Simulation summary

formula; space group; method; remark; result
MgTl2ZnF6; Fm-3m, No. 225; DFT-r2SCAN; -; "unit cell volume 551.3 Å³; number of formula units Z 4; volume per atom 13.78 Å³"
HoAgS2; P41212, No. 92; DFT-r2SCAN; -; unit cell volume (32 atoms) 714.9 Å³
GeSb4Se4; P-3m1, No. 164; optB86b-vdW; -; "unit cell volume 243.1 Å³; number of formula units Z 1"
Ti4GaSn; P-6m2, No. 187; DFT-PBEsol; -; unit cell volume (6 atoms) 100.1 Å³
La2AgPbSi2; Imm2, No. 44; DFT-PBEsol; -; "unit cell volume 293.2 Å³; number of atoms in the cell 12; volume per atom 24.44 Å³"
HfTiN; P4/nmm, No. 129; OFR2; -; "unit cell volume 80.79 Å³; number of formula units Z 2; volume per atom 13.46 Å³"
In6Ga7; R-3m, No. 166; DFT-r2SCAN; -; "unit cell volume (hexagonal axes, Z = 3) 857.2 Å³; volume per atom 21.98 Å³"
CrHfCN; P21/c, No. 14; DFT-PBEsol; doubtful: it relaxed to a cell whose proportions differ from the given one's by over 8%; "unit cell volume 164.9 Å³; number of atoms in the cell 16"
GaP; -; PW91; -; unit cell volume (Z = 4) 169.9 Å³
L21-Ni2TiAl; -; PET-OMat-S (machine-learned potential); -; "unit cell volume 204.0 Å³; number of atoms in the cell 16; volume per atom 12.75 Å³"
CsNb10P5S10; Amm2; r²SCAN+rVV10; -; unit cell volume (52 atoms) 1174 Å³
Ba3Bi4; Fdd2, No. 43; r²SCAN+rVV10; -; unit cell volume (Z = 8) 2325 Å³
TiPdGe; P-6m2, No. 187; TPSS; -; unit cell volume (3 atoms) 45.94 Å³
CaAsP; Pm, No. 6; DFT-PBEsol; -; "unit cell volume 124.4 Å³; number of formula units Z 2"
InAlO3; P21/m, No. 11; optB88-vdW; -; "unit cell volume (Z = 2) 131.3 Å³; volume per atom 13.13 Å³"
SrS2O6; R3; DFT (LDA); -; unit cell volume (hexagonal axes, Z = 3) 483.3 Å³